Formula & Space group & Case & Method & Remark & Result \\
\hline
triclinic BaInBF$_6$ & No. 1 & - & HSE06 & - & high-frequency dielectric constant 2.50; optical refractive index 1.58; optical birefringence 0.026; sub-bandgap reflectance 0.051; electronic dipole polarizability 11.5 Å³ per formula unit \\
monoclinic Y$_6$SiSe$_2$S$_3$ & No. 12 & - & r2SCAN & - & wavelength at the reflectance minimum 620 nm; reflectivity at the dip 16 % \\
monoclinic MoY$_2$O$_6$ & - & - & HSE06 & - & calculated minimum direct band gap 3.44 eV; calculated band gap including spin-orbit coupling 3.43 eV \\
tetragonal Au$_4$CrTa$_7$ & No. 107 & - & HISS & - & atomic volume 17.1 Å³/atom \\
tetragonal CuRuMo$_2$ & No. 99 & - & r2SCAN & - & ρλ perpendicular to the c-axis 9.855 10⁻¹⁶ Ω m²; product of resistivity and electron mean free path along the c direction 10.04 10⁻¹⁶ Ω m² \\
monoclinic SrSF & No. 12 & - & HSEsol+SOC & - & atomic volume 18.9 Å³/atom \\
Y2CoRh & P4/mmm & - & r2SCAN + spin-orbit coupling & - & Co orbital magnetic moment (spin quantization axis along c) 0.051 μB; orbital magnetic moment of cobalt with spins along the a axis 0.053 μB \\
TaW3Mo8 & Cmmm & - & r2SCAN & - & optical dielectric constant (real part, 633 nm) 0.13; imaginary part of the relative permittivity at 633 nm 30 \\
WNi$_4$/β-Ga$_2$O$_3$(001) interface & - & - & r2SCAN & - & interface energy 2.16 J m⁻² \\
film of Mo(110) on MgO(110) (rock salt type) & - & - & r2SCAN+rVV10 & this method failed a lab check: a work of adhesion's change between two substrates & work of separation W$_{sep}$ 2.07 J m⁻²; adhesion energy W$_{ad}$ (capped at twice the metal's surface energy) 2.07 J m⁻²; θ$_c$ 113 deg \\
triclinic lithium ditungstate & No. 2 & tungsten-site niobium (Nb$_\text{W}$), site multiplicity 2, Wyckoff letter i, coordinates 0.19, 0.95, 0.84 & r2SCAN with HSE06 band edges & - & emission linewidth at 300 K for electron capture by the 0 charge state 0.75 eV \\
cubic GdKRb$_2$Cl$_6$ & No. 225 & - & r2SCAN+rVV10 & - & atomic volume 34.0 Å³/atom \\
pseudowollastonite-type strontium germanate & No. 15 & - & r2SCAN & - & high-frequency dielectric constant 2.88; ε$_{ionic}$ 5.10; optical refractive index 1.70; optical birefringence 0.071; sub-bandgap reflectance 0.067; electronic dipole polarizability 7.35 Å³ per formula unit \\
tetragonal GaLa$_5$Se$_8$ & No. 82 & at 300 kelvin & r2SCAN+rVV10 & - & median MFP of heat-carrying phonons 4.0 nm; median v$_g$ of heat-carrying phonons 1.7 km s⁻¹; median lifetime of the phonons responsible for heat conduction 3.2 ps \\
a-B$_{80}$C$_{20}$ (1.972 g/cc) & - & - & r2SCAN+rVV10 & a learned potential made the glass & 300 K min. thermal conductivity (Cahill-Pohl) 1.8 W/m-K; high-temperature amorphous limit of thermal conductivity (Cahill–Pohl) 3.2 W/m-K; longitudinal acoustic velocity 11.5 km s⁻¹; transverse sound velocity 7.16 km s⁻¹ \\
trigonal InAu$_2$PdCo & No. 156 & - & HSE06 & - & atomic volume 18.5 Å³/atom \\
tetragonal Zn$_2$MgY$_2$ & No. 127 & - & r2SCAN & - & modulus of rigidity 31.5 GPa; Young's modulus 80.7 GPa; ν 0.28; ρ$_{calc}$ 4.75 g cm⁻³; bulk modulus of elasticity 60.9 GPa; universal elastic anisotropy index 1.5 \\
orthorhombic Ga$_2$Sr$_3$P$_4$ & No. 58 & - & r2SCAN + spin-orbit coupling & The undoped crystal's own electrons and holes change the coefficient by 10 μV/K or more up to 10¹⁹ per cm³ at 900 K, and the second set's often at heavier doping and lower temperature too. Those values hang on the gap, and on giving electrons and holes the same relaxation time. r2SCAN usually makes a gap too narrow. HSE06 gives these bands a gap of 1.20 eV & S$_{undoped}$(600 K) with DOS scattering -164 μV/K; S$_{undoped}$(900 K) with DOS scattering -188 μV/K \\
Cu2HgGeSe2S2 & Fmm2 & holes & r2SCAN + spin-orbit coupling & The undoped crystal's own electrons and holes change the coefficient by 10 μV/K or more up to 10¹⁸ per cm³ at 300 K, up to 10¹⁹ at 600 K and up to 10²⁰ at 900 K, and the second set's often at heavier doping and lower temperature too. Those values, of which some even have their sign reversed, hang on the gap, and on giving electrons and holes the same relaxation time. r2SCAN usually makes a gap too narrow. HSE06 gives these bands a gap of 0.81 eV & Seebeck coefficient at 300 K and a carrier concentration of 1e+18 cm⁻³ 443 μV/K; Seebeck coefficient at 300 K and a carrier concentration of 1e+19 cm⁻³ 381 μV/K; Seebeck coefficient at 300 K and a carrier concentration of 1e+20 cm⁻³ 207 μV/K; Seebeck coefficient at 300 K and a carrier concentration of 1e+21 cm⁻³ 71 μV/K \\
triclinic Ta$_4$Mn$_2$Zn$_3$O$_{16}$ & No. 1 & - & r2SCAN+U & - & stiffness matrix element C$_{24}$ 10.7 GPa; stiffness matrix element C$_{25}$ -9.0 GPa; stiffness matrix element C$_{26}$ -14.0 GPa; stiffness matrix element C$_{34}$ 14.1 GPa; stiffness matrix element C$_{35}$ -9.0 GPa; stiffness matrix element C$_{36}$ -4.4 GPa \\
rutile manganese(II) fluoride & No. 136 & - & r2SCAN+U & - & largest altermagnetic band splitting 0.24 eV; average altermagnetic spin splitting 0.058 eV; stabilization energy of the best altermagnetic state over the best non-altermagnetic state 5.2 meV per magnetic atom \\
Sc6Pt2O & P21/c & - & r2SCAN & - & mean atoms-in-molecules (AIM) charge on Sc 1.35 e; mean atoms-in-molecules (AIM) charge on Pt -3.26 e; mean atoms-in-molecules (AIM) charge on O -1.56 e \\
monoclinic CdAgRbCl$_4$ & No. 11 & - & r2SCAN+rVV10 & - & d$_{NN}$(Cd–Cl) 2.43 Å; d$_{NN}$(Ag–Cl) 2.57 Å; d$_{NN}$(Rb–Cl) 3.26 Å \\
hexagonal ordered InP$_{0.5}$As$_{0.5}$(11-20) surface & No. 187 & 9.7 Å thin film & MS-B86bl & doubtful & DOS within ~0.2 eV of E$_F$ 0.368 states/eV per atom \\
hexagonal Tc(0001)/rhombohedral SmSI(0001) interface & - & - & r2SCAN+rVV10 & - & minimum interfacial distance 2.94 Å; interfacial dipole energy 1.09 eV \\
monoclinic C$_8$H$_5$NiS$_5$ & No. 4 & - & HSE06 & - & calculated minimum direct band gap 1.39 eV \\
tetragonal Sn$_2$Pd$_9$Zr & No. 123 & - & r2SCAN & - & perceptual lightness L* 84; a* -6; b* 4; C*$_{ab}$ 7 \\
monoclinic InMn$_8$Nb$_3$ & No. 8 & - & r2SCAN & metallic, and in good metals electrons carry most of the heat & Pugh ratio (K/G) 1.09; longitudinal speed of sound 5.04 km s⁻¹; transverse sound velocity 3.23 km s⁻¹; v$_m$ 3.55 km s⁻¹; Debye characteristic temperature 429 K; κ$_{ph}$,min 1.1 W/m-K \\
orthorhombic Zr$_2$LaF$_{11}$ & No. 72 & - & HSE06 & - & calculated E$_{gap}$ 8.30 eV \\
monoclinic MnZnLa$_2$O$_6$ & No. 14 & at 300 kelvin & r2SCAN+U & - & cubic anharmonic force as a percentage of the harmonic force at classical thermal displacements 14; percentage of the inverse lifetime of heat-carrying phonons due to four-phonon collisions 6; tunnelling contribution as a percentage of thermal conductivity 13 \\
cubic GaCa$_3$O(1 1 0) surface & No. 221 & 1.5 Ca (out of 2 Ca) termination above CaGaO & r2SCAN & - & workfunction 3.00 eV \\
monoclinic Cu$_2$MgSiSSe$_3$ & No. 8 & (001) in-plane biaxial strain of -0.8% & MS2 & - & effective mass of electrons 0.18 m0 \\